Simulation summary

| formula | symmetry | method | result |
|---|---|---|---|
| Ti2CSi | Pmn21 | DFT (PBEsol) | volume of the unit cell 95.79 Å³; number of atoms in the cell 8 |
| Na₂PbNiO₄ | P4₁22, no. 91 | r2SCAN+U | volume of the unit cell (32 atoms) 375.7 Å³; volume per atom 11.74 Å³ |
| CsWF₇ | R3m, no. 160 | DFT (PBE) | volume of the unit cell (hexagonal axes, Z = 3) 761.9 Å³ |
| zinc-blende GaP | F-43m | DFT (PBEsol) | volume of the unit cell 160.7 Å³; number of atoms in the cell 8 |
| Pb2MgGeSe2S2 | C2 | DFT (PBEsol) | volume of the unit cell (Z = 4) 746.8 Å³ |
| GaAl₃P₃As | Cm, no. 8 | GFN1-xTB (tight binding) | volume of the unit cell 347.0 Å³; number of formula units Z 2 |
| CoS₂O₇ | C2, no. 5 | r2SCAN+U | volume of the unit cell (Z = 2) 264.6 Å³ |
| RhZr₄N₃ | P6₃/mmc, no. 194 | r2SCAN meta-GGA | volume of the unit cell 218.7 Å³; number of formula units Z 2 |
| Nb7Sb | Im-3m | DFT (PBE) | volume of the unit cell (16 atoms) 294.7 Å³; volume per atom 18.42 Å³ |
| HfTi3CN | Amm2 | DFT (PBE) | volume of the unit cell (Z = 2) 163.3 Å³ |
| ScCl₂Br | C2/m, no. 12 | DFT-LDA | volume of the unit cell (Z = 4) 402.2 Å³ |
| Cs₃Ag₂Cl₂Br₃ | I4/mmm, no. 139 | CHGNet 0.3.0 (machine-learned potential) | volume of the unit cell (Z = 2) 780.5 Å³ |
| Sc₃Mg | Pm3̄m, no. 221 | r2SCAN meta-GGA | volume of the unit cell (4 atoms) 98.00 Å³; volume per atom 24.50 Å³ |
| AuPbSb | F4̄3m, no. 216 | AM05 | volume of the unit cell (12 atoms) 319.0 Å³ |
| Sb2STe2 | P2/m | PET-MAD-S 1.6+D3(BJ) (machine-learned potential) | volume of the unit cell 300.1 Å³; number of atoms in the cell 10 |
| AuCu3-type ScIn3 | Pm-3m | vdW-DF-C09 | volume of the unit cell (Z = 1) 89.34 Å³ |
| MgCdHg3Te5 | R3m | PET-OMat-S (machine-learned potential) | volume of the unit cell (hexagonal axes) 1091 Å³; number of formula units Z 3 |
| hexagonal WC | - | r2SCAN+D4 | volume of the unit cell (Z = 1) 20.72 Å³ |
| AgScSe₂ | P4₂/m, no. 84 | LAK | volume of the unit cell 265.2 Å³; number of formula units Z 2; volume per atom 33.15 Å³ |
| Mg₂ZnTeO₆ | R3, no. 146 | HSE06 hybrid DFT | volume of the unit cell (hexagonal axes, 30 atoms) 320.7 Å³ |
| ordered AlP₀.₂₅As₀.₇₅ | I4̄2m, no. 121 | WC | volume of the unit cell (16 atoms) 360.5 Å³ |
| Mn3Fe2Co2 | Cm | PET-OMat-S (machine-learned potential) | volume of the unit cell 157.4 Å³; number of formula units Z 2; volume per atom 11.25 Å³ |
| Cs₃TeO₄F | P4̄3m, no. 215 | DFT (PBEsol) | volume of the unit cell 230.7 Å³; number of atoms in the cell 9; volume per atom 25.63 Å³ |
| MgSi5 | P21/m | r2SCAN meta-GGA | volume of the unit cell (Z = 12) 1426 Å³; volume per atom 19.81 Å³ |